Calculated properties

| Formula | Symmetry | Case | Functional | ε(0) |
|---|---|---|---|---|
| SrMg₂TeO₆ | R3̄, rhombohedral | at a pressure of 2.5 GPa | PBEsol | 11.6 |
| chalcopyrite ZnSiAs₂ | - | - | LDA | 14.4 |